Q: What does RPA@r2SCAN give for Nb2Ru4LiIn (space group P4/mmm)?
A: The E_mix (ref. NbRu2Li and NbRu2In, both Fm-3m) is 29.03 meV per atom.